Computed values

Calculations on TaNbN2 (space group P-6m2) with PET-MAD-S 1.6 (machine-learned potential) yield a volume of the unit cell of 43.28 Å³, a number of formula units Z of 1 and a volume per atom of 10.82 Å³.
Calculations on VO2 (space group Pbca) with r²SCAN+U yield a unit cell volume of 246.2 Å³ and a number of formula units Z of 8.
With hybrid DFT (HSE06), we obtain for CaAuZn3 (space group I4mm) a unit-cell volume (10 atoms) of 199.1 Å³ and a volume per atom of 19.91 Å³.
With DFT (PBE), we obtain for SnGe2Se3 (space group Cm) a unit cell volume (Z = 2) of 305.3 Å³.
Calculations on ScSiB3O8 (space group P21/c) with DFT (r2SCAN) yield a unit cell volume of 463.3 Å³ and a number of formula units Z of 4.
Calculations on YAlO3 (space group Imma) with SevenNet-0+D3(BJ) (machine-learned potential) yield a unit cell volume of 204.3 Å³ and a number of formula units Z of 4.
Calculations on YbIn3 (space group Pm-3m) with DFT (PBEsol) yield a unit cell volume (4 atoms) of 94.62 Å³.
Calculations on LaAlF6 (space group Fm-3m) with AM05 yield a unit cell volume of 575.2 Å³ and a number of atoms in the cell of 32.
Calculations on Zr4W (space group P-1) with hybrid DFT (HSE06) yield a cell volume (Z = 1) of 108.9 Å³ and a volume per atom of 21.78 Å³.
Calculations on Ge4Sb2Te7 (space group R-3m) with r²SCAN+rVV10 yield a volume of the unit cell (hexagonal axes, Z = 3) of 1121 Å³ and a volume per atom of 28.74 Å³.
With DFT (r2SCAN), we obtain for YNi5GeSi2 (space group Cmcm) a unit cell volume (36 atoms) of 493.6 Å³.
With r²SCAN+rVV10, we obtain for Na5IO6 (space group C2/m) a unit-cell volume of 288.5 Å³, a number of atoms in the cell of 24 and a volume per atom of 12.02 Å³.